La3ScO6 [R-3] / r2SCAN meta-GGA / unit cell volume (hexagonal axes): 991.2 Å³ / number of atoms in the cell: 60
HfSnO4 [I41md] / r2SCAN meta-GGA / unit-cell volume (Z = 4): 296.7 Å³
PbCl4 [I-43m] / DFT (PBE) / volume of the conventional unit cell: 539.9 Å³ / number of formula units Z: 2
Ta₂Mo₅ [R3̄m, no. 166] / DFT (PBEsol) / conventional cell volume (hexagonal axes): 333.9 Å³ / number of formula units Z: 3 / volume per atom: 15.90 Å³
beta-LiAl [Fd-3m] / PET-OMat-S (machine-learned potential) / cell volume V: 254.7 Å³ / number of atoms in the cell: 16
BaAu₃Cu₂ [P6/mmm, no. 191] / MACE-MPA-0 (machine-learned potential) / unit-cell volume (6 atoms): 124.3 Å³
ilmenite-type CaPbO₃ / r²SCANh / cell volume V (hexagonal axes): 429.0 Å³ / number of formula units Z: 6 / volume per atom: 14.30 Å³
AuCuCoSn [P3m1, no. 156] / vdW-DF-C09 / unit cell volume (Z = 1): 66.56 Å³
Cr₂C [I4/mcm, no. 140] / r2SCAN meta-GGA / volume of the unit cell (12 atoms): 106.5 Å³ / volume per atom: 8.875 Å³
MnFePtNi₉ [P4mm, no. 99] / SCAN / unit cell volume: 133.2 Å³ / number of formula units Z: 1
dhcp Al [P6₃/mmc, no. 194] / DFT (PBE) / volume of the conventional unit cell: 66.31 Å³ / number of atoms in the cell: 4 / volume per atom: 16.58 Å³
YScInN₃ [I4mm, no. 107] / DFT (PBE) / cell volume V (Z = 2): 158.5 Å³ / volume per atom: 13.21 Å³
BaSrSnGeN4 [I-4] / B1WC / unit cell volume: 256.9 Å³ / number of atoms in the cell: 16
CuCoTe₄ [C2/m, no. 12] / r2SCAN meta-GGA / cell volume V (12 atoms): 283.8 Å³ / volume per atom: 23.65 Å³
ZrTiZn₄Al₁₀ [P1̄, no. 2] / HSE06 hybrid DFT / conventional cell volume: 265.9 Å³ / number of formula units Z: 1
CuHg₂AlS₄ [I4̄2m, no. 121] / DFT (PBEsol) / cell volume (16 atoms): 342.5 Å³